* Na4U3HfN8 (sodium uranium hafnium nitride) [R-3m]: r2SCAN energy above the convex hull 8 meV/atom, atomisation energy per atom 5.37 eV atom⁻¹, mass density 7.92 g/cm3, formation energy per atom including spin-orbit coupling -1.321 eV atom⁻¹
* Li2GeO3 [Cmc21], Ge-on-Li antisite, growth conditions giving the lowest defect formation energy: r2SCAN with HSE06 band edges (remark: further charges may be stable) formation energy in the +3 charge state with the Fermi level at the valence band maximum -6.28 eV, formation energy in the +2 charge state with the Fermi level at the valence band maximum -3.69 eV, formation energy in the +1 charge state with the Fermi level at the valence band maximum -1.51 eV
* Ir-Zn-Al compound Ir4ZnAl3 [R-3m]: r2SCAN ratio of absorption cross-section to particle volume for a small sphere suspended in water at wavelengths of 400 to 700 nm 17 μm²/μm³, ratio of absorption cross-section to particle volume for a small sphere suspended in water at wavelengths of 700 to 1350 nm 8.2 μm²/μm³
* ZrO2 (zirconium oxide) [P42/nmc], at 15 GPa: DD-RSH-CAM computed E_g^dir 6.822 eV; vs experiment: ZrO2 (tetragonal, P42/nmc): smallest direct gap = 5.87 eV (film, nanostructure, 5 nm layers in Al2O3 nanolaminate, Al2O3 absorption subtracted, optical transmission and reflection)
* WReS4 (tungsten rhenium sulfide) [P-1], two-dimensional (2D) nanosheet, 1L: TM surface ionization energy 5.7 eV
* Li2GeAs2 [P21/c]: HSE06 computed band gap 1.3 eV
* Zr-Au-In compound ZrAuIn [F-43m]: Boltzmann equation in r2SCAN off-diagonal fraction κ_OD/κ_L at 300 K (BTE, r2SCAN) 0.00 %, anisotropy factor κ_lat(max)/κ_lat(min) at T = 300 K from the BTE with the r2SCAN meta-GGA 1.00, 300 K lattice thermal conductivity (LTC) in the lowest-κ direction from r2SCAN Boltzmann transport calculations 12.75 W/m·K, average frequency-normalised phonon broadening at 300 K at the r2SCAN level 0.5 %, BTE-calculated mean phonon thermal conductivity κ_ph at 300 K using the r²SCAN functional 12.75 W/m·K
* Rb2B2S7 [C2/c]: r2SCAN+rVV10 shifted to the HSE06 gap refractive index at 11° from [001] at a wavelength of 589 nm 1.98, refractive index along the b axis at 589 nm 1.99, refractive index for 589 nm light polarised at an angle of 44° to the a-axis 2.32
* Mg2CrN3 [Cmc21], neutral Mg vacancy, Mg-rich: r2SCAN E_f (unrelaxed) 4.90 eV, change in net magnetisation -2 Bohr magnetons
* tetragonal TaO2(100) on a monoclinic Y2MoO6(110) substrate: r2SCAN+rVV10 (remark: this method failed a lab check: work of separation) work of separation W_sep 1.49 J/m²
* RbBaAs [P-62m]: PBEsol volume 36 Å^3/atom
* cubic YSn3, (111) surface, YSn3 termination above YSn3: r2SCAN isotropic surface stress f (tensile positive) 1.5 N/m